{"formula": "MnCuGa(10-10) slab", "sg": "P-62m", "case": "20.1 Å thick film", "xc": "r2SCAN+rVV10", "work function [eV]": 4.5}
{"formula": "Ti4Ir2Cu3", "sg": "P-3m1", "xc": "r²SCAN", "resistivity times mean free path along worst axis [×10⁻¹⁶ Ω m²]": 43.8}
{"formula": "RhSnS", "sg": "P21/c", "case": "(010) surface, ending in SnS over Rh, from the bulk band edges", "xc": "HSE", "surface ionization energy [eV]": 5.1}
{"formula": "CdIn2GeN4", "sg": "Pmn21", "case": "carriers: holes", "xc": "HSE", "hole mass in HSE06, in the lightest direction [mₑ]": 0.71, "hole mass in HSE06, in the heaviest direction [mₑ]": 2.17, "assured density-of-states mass of the holes in HSE06 [mₑ]": 1.66, "complexity factor of the holes in HSE06": 1.5, "assured complexity factor of the holes in HSE06": 1.5, "least vertical distance from the holes' band to the next, near its edge, in HSE06 [eV]": 0.00}
{"formula": "PbAu2O5", "sg": "Imma", "xc": "r2SCAN+rVV10", "density [g/cm³]": 8.90, "energy above competing phases [meV/atom]": 183, "cohesive energy [eV/atom]": 3.50}
{"formula": "SrPtAuIn", "sg": "R3m", "xc": "r²SCAN", "unscreened plasma energy of free electrons [eV]": 5.70, "least unscreened plasma energy over polarisations [eV]": 3.34, "lowest plasmon [eV]": 10.15, "plasmonic quality −ε1/ε2 at 633 nm": 1.1, "sunlight absorbed by an opaque piece [%]": 36, "daylight through a 10 nm film [%]": 51}
{"formula": "MnGeI4", "sg": "C2/m", "xc": "r2SCAN+rVV10", "barrier to sliding [meV/Å²]": 1.12, "barrier to sliding, at the harder gap if there are two [meV/Å²]": 1.12}
{"formula": "SrNi2Zn", "sg": "R3m", "xc": "r²SCAN", "plasma frequency [eV]": 4.26, "rms Fermi velocity [×10⁵ m/s]": 4.47, "resistivity times mean free path [×10⁻¹⁶ Ω m²]": 12.7, "lowest plasma frequency [eV]": 2.48, "highest plasma frequency [eV]": 4.91, "resistivity times mean free path along best axis [×10⁻¹⁶ Ω m²]": 9.61}
{"formula": "NiTiSiO5", "sg": "P1", "xc": "r2SCAN+U", "volume [Å³ per atom]": 10}
{"formula": "La2Si2ON4", "sg": "P21", "case": "(001) surface", "xc": "GGA-PBEsol", "surface energy [J/m²]": 1.2}
{"formula": "MgAsS3", "sg": "C2/m", "xc": "r2SCAN+rVV10", "calculated band gap [eV]": 2.4}
{"formula": "TiTaIn2", "sg": "P4/mmm", "xc": "r2SCAN+rVV10", "volume [Å³ per atom]": 19}
{"formula": "Li3AtBr2", "sg": "Cc", "xc": "r2SCAN+rVV10", "electrons per atom (filled shells, At 6p)": 5.7, "band centre from the valence band top (filled shells, At 6p) [eV]": -0.71, "electrons per atom (filled shells, Br 4p)": 5.7, "band centre from the valence band top (filled shells, Br 4p) [eV]": -2.17}
{"formula": "Ti (0001)/cubic C (100) junction, lattice match 3", "xc": "r2SCAN+rVV10", "remark": "this method failed a lab check: work of separation", "work of separation [J/m²]": 5.91}
{"formula": "KCoP3O9(11-20) slab", "sg": "P-6c2", "case": "outermost layer 2 O (out of 5 O), subsurface half a plane of P2O4, O, P, 3 O (out of 5 O) and P", "xc": "r2SCAN+U", "moment within spheres of topmost atoms (Co) [μB]": 2.53}
{"formula": "RbPmTe2", "sg": "R-3m", "xc": "r2SCAN+rVV10", "hole mass (in the ab plane) [m_e]": 0.39, "hole mass (along c) [m_e]": 2.3}
{"formula": "AgHI2", "sg": "I4/mcm", "case": "on the lattice of KHI2", "xc": "HSE", "calculated smallest direct gap [eV]": 1.936}
{"formula": "Ti2ReHg", "sg": "P4/mmm", "xc": "r²SCAN", "plasma frequency [eV]": 3.95, "rms Fermi velocity [×10⁵ m/s]": 3.84, "resistivity times mean free path [×10⁻¹⁶ Ω m²]": 12.4, "lowest plasma frequency [eV]": 3.86, "highest plasma frequency [eV]": 3.99, "resistivity times mean free path along best axis [×10⁻¹⁶ Ω m²]": 11.9}
{"formula": "Sc5SnBi4", "sg": "I4/m", "case": "Pb substituting for Bi, 1 in 12", "xc": "PET-OMAD-S (machine-learned potential)", "substitution energy [eV]": 0.9}
{"formula": "Lu2Au", "sg": "Pnma", "xc": "r²SCAN", "elastic constant (C11) [GPa]": 106, "elastic constant (C12) [GPa]": 53.1, "elastic constant (C13) [GPa]": 62.4, "elastic constant (C22) [GPa]": 130, "elastic constant (C23) [GPa]": 60.3, "elastic constant (C33) [GPa]": 140}
{"formula": "Co3AgCu3(11-20) slab", "sg": "R3m", "case": "3.8 Å thick film", "xc": "LDA", "remark": "doubtful", "spin polarisation near the Fermi level [%]": -65.63}
{"formula": "Ba2PaP3", "sg": "C2/m", "xc": "r2SCAN+rVV10", "hole mass (at 7° from [10−1]) [m_e]": 0.54, "hole mass (along b) [m_e]": 2.3, "hole mass (at 5° from [101]) [m_e]": 3.0}
{"formula": "CrFe5Tl2", "sg": "I4/mmm", "xc": "PBEsol+DMFT", "largest lasting moment of a d shell in the paramagnet [μB]": 2.110, "largest instantaneous moment of a d shell [μB]": 2.488}
{"formula": "lisiguangite (BiCuPtS3)", "case": "Pb at the Bi position (Pb_Bi), at the chemical potential limit most favorable to the defect", "xc": "r2SCAN with HSE06 band edges", "formation energy with Fermi level at valence band top (charge 0) [eV]": 0.71, "formation energy with Fermi level at valence band top (charge -1) [eV]": 0.72}
{"formula": "MnPd6Ga2", "sg": "C2/m", "xc": "r²SCAN", "elastic constant (C11) [GPa]": 215, "elastic constant (C12) [GPa]": 155, "elastic constant (C13) [GPa]": 114, "elastic constant (C22) [GPa]": 197, "elastic constant (C23) [GPa]": 143, "elastic constant (C33) [GPa]": 237}
{"formula": "BaCuN", "sg": "C2/c", "xc": "HSE06 + spin-orbit coupling", "hole mass in the heaviest direction [m_e]": 1.8, "hole density of states mass [m_e]": 1.2, "effective density of valence states at 300 K [per cm³]": 3.5e+19}
{"formula": "ZnInF3", "sg": "Cmcm", "xc": "r2SCAN+rVV10", "nearest neighbours (Zn–F) [Å]": 2.02, "nearest neighbours (In–F) [Å]": 2.44}
{"formula": "BaGa2O4", "sg": "Cmc21", "case": "calculated at 300 K", "xc": "r²SCAN", "cubic forces at classical thermal displacements percent of harmonic": 18, "four phonon percent of heat carrying phonons scattering": 9, "tunnelling percent of conductivity": 15}
{"formula": "Ag3BO3", "sg": "R-3c", "xc": "r2SCAN+rVV10", "largest acousto-optic figure of merit for longitudinal sound [10⁻¹⁵ s³/kg]": 16.06, "largest Brillouin figure n⁷p²/ρv [10⁻⁹ m² s/kg]": 221, "change of the mean refractive index with pressure [10⁻³ per GPa]": 13.73}
{"formula": "Sr2MgPt4Ge3", "sg": "P-4m2", "xc": "r²SCAN", "volume [Å³ per atom]": 20}
{"formula": "Ga3BAs4", "sg": "Cm", "xc": "SevenNet-l3i5+D3(BJ) (machine-learned potential)", "volume [Å³ per atom]": 20}
{"formula": "Bi2S2Se(010) slab", "sg": "Immm", "case": "8.3 Å thick film", "xc": "LDA", "remark": "doubtful: it includes the strain energy of another functional's geometry", "surface energy [J/m²]": 0.3}